Computed values

Crystal & Symmetry & Functional & zz component of the Cs electric-field-gradient tensor in its principal axis system [×10²¹ V/m²] & η$_{Q}$(Cs) & Cs quadrupolar coupling magnitude [MHz] & Cs NQR frequency ν$_{NQR}$ (highest line) [MHz] & zz component of the Cr electric-field-gradient tensor in its principal axis system [×10²¹ V/m²] & η$_{Q}$(Cr) \\
\hline
CsCrGeTe3 & P21/m & r2SCAN+rVV10 & -7.07 & 0.75 & 0.586 & 0.118 & 0.66 & 0.71 \\